Calculated properties

Ag2InGaTe4 (I-4) | r2SCAN+rVV10 | nearest neighbours (Ga–Te): 2.63 Å | nearest neighbours (Ag–Te): 2.76 Å | nearest neighbours (In–Te): 2.80 Å
Y2ZrZn3 (P-3m1, no. 164) | r2SCAN | nearest neighbours (Y–Zn): 2.95 Å | nearest neighbours (Zr–Zn): 3.01 Å
Sc4Zn2In5 (P2/m, no. 10) | r2SCAN | nearest neighbours (Zn–Zn): 2.52 Å | nearest neighbours (Zn–In): 2.80 Å | nearest neighbours (Sc–Zn): 2.84 Å | nearest neighbours (In–In): 3.01 Å
Co3Al (Cmcm, no. 63) | r2SCAN | nearest neighbours (Co–Al): 2.44 Å | nearest neighbours (Co–Co): 2.44 Å
MnS2 (manganese disulfide) (C2/m, no. 12) | r2SCAN+rVV10 | nearest neighbours (Mn–S): 2.33 Å
PdBiSb (P213, no. 198) | r2SCAN | nearest neighbours (Pd–Sb): 2.70 Å | nearest neighbours (Pd–Bi): 2.80 Å
GeSb4S7 (P-3m1, no. 164) | r2SCAN+rVV10 | nearest neighbours (Sb–S): 2.65 Å | nearest neighbours (Ge–S): 2.71 Å
LaMgSn2 (P4/mmm, no. 123) | r2SCAN | nearest neighbours (La–Sn): 3.33 Å | nearest neighbours (Mg–Sn): 3.33 Å
SrMgGe2O6 (C2/c, no. 15) | r2SCAN | nearest neighbours (Ge–O): 1.72 Å | nearest neighbours (Mg–O): 1.92 Å | nearest neighbours (Sr–O): 2.44 Å
YbHf(PO4)2 (C2/m, no. 12) | r2SCAN | nearest neighbours (P–O): 1.50 Å | nearest neighbours (Hf–O): 2.03 Å | nearest neighbours (Yb–O): 2.37 Å
Ti2FeRh2CuAl2 (P-4m2, no. 115) | r2SCAN | nearest neighbours (Ti–Fe): 2.57 Å | nearest neighbours (Ti–Rh): 2.57 Å | nearest neighbours (Fe–Al): 2.60 Å | nearest neighbours (Rh–Al): 2.60 Å | nearest neighbours (Cu–Al): 2.61 Å
La2CoNi3P4 (P-4m2, no. 115) | r2SCAN | nearest neighbours (Ni–P): 2.27 Å | nearest neighbours (Co–P): 2.36 Å | nearest neighbours (La–P): 3.08 Å
Gd2W2O7 (I41/a, no. 88) | r2SCAN+U | nearest neighbours (W–O): 2.02 Å | nearest neighbours (Gd–O): 2.25 Å
KRuInH6 (P312) | r2SCAN | nearest neighbours (Ru–H): 1.68 Å | nearest neighbours (In–H): 2.16 Å | nearest neighbours (K–H): 2.53 Å
MnIrP (Pnma, no. 62) | r2SCAN | nearest neighbours (Ir–P): 2.30 Å | nearest neighbours (Mn–P): 2.50 Å
CeMg2TiN4 (Pmn21, no. 31) | r2SCAN | nearest neighbours (Ti–N): 1.93 Å | nearest neighbours (Mg–N): 2.08 Å | nearest neighbours (Ce–N): 2.22 Å
LiDyS2 (R-3m, no. 166) | r2SCAN | nearest neighbours (Dy–S): 2.73 Å | nearest neighbours (Li–S): 2.73 Å
La8Ir2In (C2/m, no. 12) | r2SCAN | nearest neighbours (La–Ir): 2.90 Å | nearest neighbours (La–La): 3.24 Å | nearest neighbours (La–In): 3.53 Å
Sc2PdAgGa4 (Amm2, no. 38) | r2SCAN | nearest neighbours (Ga–Ga): 2.53 Å | nearest neighbours (Pd–Ga): 2.56 Å | nearest neighbours (Ag–Ga): 2.60 Å | nearest neighbours (Sc–Pd): 2.84 Å | nearest neighbours (Sc–Ag): 2.87 Å
Sr2ScHfO6 (C2/m, no. 12) | r2SCAN | nearest neighbours (Hf–O): 2.07 Å | nearest neighbours (Sc–O): 2.08 Å | nearest neighbours (Sr–O): 2.53 Å
CsMn2F6 (Imma, no. 74) | r2SCAN+U | nearest neighbours (Mn–F): 1.90 Å | nearest neighbours (Cs–F): 3.09 Å
NaBaCuF6 (P312, no. 149) | r2SCAN | nearest neighbours (Cu–F): 1.89 Å | nearest neighbours (Na–F): 2.24 Å | nearest neighbours (Ba–F): 2.61 Å
WRh3Zn2 (P4/mmm, no. 123) | r2SCAN | nearest neighbours (Rh–Zn): 2.57 Å | nearest neighbours (W–Rh): 2.70 Å
Co3Ge4 (Pnma, no. 62) | r2SCAN | nearest neighbours (Co–Ge): 2.27 Å
Sr3MgIn2 (P4/mmm, no. 123) | r2SCAN | nearest neighbours (Sr–In): 3.50 Å | nearest neighbours (Sr–Mg): 3.63 Å
Ag2CdSiTe2Se2 (Fmm2, no. 42) | r2SCAN+rVV10 | nearest neighbours (Si–Se): 2.30 Å | nearest neighbours (Si–Te): 2.51 Å | nearest neighbours (Ag–Se): 2.62 Å | nearest neighbours (Cd–Se): 2.74 Å
Sc4As2TeSe (P2/m, no. 10) | r2SCAN | nearest neighbours (Sc–As): 2.66 Å | nearest neighbours (Sc–Se): 2.86 Å | nearest neighbours (Sc–Te): 2.92 Å
Sr2MnAmO6 (Fm-3m, no. 225) | r2SCAN+U | nearest neighbours (Mn–O): 1.90 Å | nearest neighbours (Am–O): 2.16 Å | nearest neighbours (Sr–O): 2.87 Å
Tl3LaPu2Se6 (C2/m) | r2SCAN+rVV10 | nearest neighbours (Pu–Se): 2.93 Å | nearest neighbours (La–Se): 3.00 Å | nearest neighbours (Tl–Se): 3.28 Å
AgAuI6 (P-1, no. 2) | r2SCAN+rVV10 | nearest neighbours (Au–I): 2.67 Å | nearest neighbours (I–I): 2.77 Å | nearest neighbours (Ag–I): 2.94 Å
NaTl2PuCl6 (P21/c, no. 14) | r2SCAN+rVV10 | nearest neighbours (Pu–Cl): 2.70 Å | nearest neighbours (Na–Cl): 2.73 Å | nearest neighbours (Tl–Cl): 3.15 Å
VZn (P4/mmm, no. 123) | r2SCAN | nearest neighbours (V–V): 2.60 Å | nearest neighbours (Zn–Zn): 2.60 Å